Computed values

r2SCAN+D3(BJ) gives monoclinic PtV2Te6 (No. 12) a volume of 25.9 Å³/atom.

DFT-PBEsol predicts that the (110) surface of MgLaZnIn (F-43m) (7.7 Å film) has a surface energy of 0.87 J/m2.

DFT-r2SCAN predicts that rhombohedral ZnGaPS (No. 160) has an isochoric specific heat at 298 K of 0.446 J/(g K).

DFT-r2SCAN predicts that monoclinic Au2ZnAl (No. 12) has a states at the Fermi level per eV per atom of its element (Au 5d) of 0.058, a states at the Fermi level per eV per atom of its element (Zn 3d) of 0.006 and a states at the Fermi level per eV per atom of its element (Al 3p) of 0.24.

r2SCAN+rVV10 predicts that monoclinic Ba2GdCl7 (No. 14) has a computed least direct gap of 3.89 eV.

DFT-r2SCAN gives hexagonal Sc2Ni3Ge (No. 194) a bulk modulus of 149 GPa.

r2SCAN with HSE06's shift gives a-IGTO (Sn:In:Ga = 60:26:14) (remark: a learned potential made the glass) a refractive index at 633 nm of 2.067.

DFT-PBEsol gives trigonal CsRbZnFeH6 (No. 156) a lowest optical phonon at the zone centre (negative if imaginary) of 56.11 cm⁻¹.

DFT-r2SCAN predicts that orthorhombic Sc3Zr13 (No. 38) has a resistivity times mean free path along worst axis of 13.2 ×10⁻¹⁶ Ω m².

r2SCAN+rVV10 shifted to the HSE06 gap predicts that monoclinic RuXeF7 (No. 14) has an onset of direct absorption at 1 per μm of 3.59 eV, a computed onset above band gap of 0.00 eV, an onset of direct absorption at 10 per μm of 4.58 eV, a direct absorption at 589 nm of 0.00 per μm and an efficiency of an ideal solar cell 0.5 μm thick by direct absorption of 0.7 %.

DFT-r2SCAN predicts that Ba2PdCuSb2 (P-6m2) has a resistivity times mean free path, ρλ (along c) of 9444 10⁻¹⁶ Ω m².

DFT-r2SCAN predicts that rhombohedral SrNi2P (No. 166) has a wavelength (dip in reflectance) of 520 nm and a reflectance (dip in reflectance) of 40 %.